First-principles data

With r2SCAN+rVV10, we obtain for RbHI (C2/m) an energy above hull of 43 meV/atom, a cohesive energy of 2.64 eV/atom, a density of 3.09 g/cm³ and a formation energy with spin-orbit coupling of -1.090 eV/atom.
Calculations on ZrSnS3 (P21/m) with r2SCAN+rVV10 yield an energy above hull of 80 meV/atom, a cohesive energy of 4.96 eV/atom, a density of 4.23 g/cm³ and a formation energy with spin-orbit coupling of -1.217 eV/atom. When ZrSnS3 (orthorhombic, Pnma) is measured, the density is 4.302 g/cm³ (calculated from X-ray cell).
Calculations on Ba3AsP (Cmmm) with r2SCAN+rVV10 yield an energy above hull of 113 meV/atom, a cohesive energy of 3.85 eV/atom and a density of 4.49 g/cm³.
With r2SCAN+rVV10, we obtain for NaLiZn2Br6 (C2/c) an energy above hull of 22 meV/atom, a cohesive energy of 2.79 eV/atom and a density of 3.97 g/cm³.
Calculations on CdMn5Cl12 (C2/m) with r2SCAN+U+rVV10 yield an energy above hull of 2 meV/atom and a density of 3.24 g/cm³.
With r²SCAN, we obtain for Ba2RuIrO6 (R-3m) an energy above hull of 7 meV/atom, a cohesive energy of 5.39 eV/atom, a density of 8.01 g/cm³ and a formation energy with spin-orbit coupling of -1.947 eV/atom.
Calculations on Pb3SnTe4 (P4/mmm) with r2SCAN+rVV10 yield an energy above hull of 5 meV/atom, a cohesive energy of 3.28 eV/atom, a density of 7.73 g/cm³ and a formation energy with spin-orbit coupling of -0.368 eV/atom.
With r2SCAN+rVV10, we obtain for C3H5CuIN3S (P21/c) an energy above hull of 214 meV/atom, a cohesive energy of 4.22 eV/atom, a density of 2.77 g/cm³ and a formation energy with spin-orbit coupling of -0.084 eV/atom.
With r2SCAN+rVV10, we obtain for C11H17N5S2 (P-1) an energy above hull of 237 meV/atom, a cohesive energy of 4.44 eV/atom and a density of 1.42 g/cm³.
Calculations on CaV3(P2O7)2 (P21/c) with r2SCAN+U yield an energy above hull of 3 meV/atom and a density of 3.53 g/cm³.
With r²SCAN, we obtain for K2Na2Sm4Ta2O13 (C2/c) (remark: 4f levels left out) an energy above hull of 0.0 meV/atom, a density of 6.24 g/cm³ and a formation energy with spin-orbit coupling of -3.146 eV/atom.
Calculations on Ba6SrCa5 (Cmmm) with r²SCAN yield an energy above hull of 22 meV/atom, a cohesive energy of 2.03 eV/atom and a density of 2.75 g/cm³.
With r2SCAN+rVV10, we obtain for Ag3PuBr7 (Cm) an energy above hull of 61 meV/atom, a cohesive energy of 3.04 eV/atom, a density of 5.47 g/cm³ and a formation energy with spin-orbit coupling of -0.903 eV/atom.
With r2SCAN+U, we obtain for Rb2AgCu2F7 (I4/mmm) an energy above hull of 61 meV/atom and a density of 5.02 g/cm³.
With r²SCAN, we obtain for Zn2MnSe3 (Cc) an energy above hull of 10 meV/atom, a cohesive energy of 3.16 eV/atom and a density of 4.98 g/cm³.
With r²SCAN, we obtain for CdAl4P4Se (R3m) an energy above hull of 32 meV/atom, a cohesive energy of 3.87 eV/atom and a density of 3.22 g/cm³.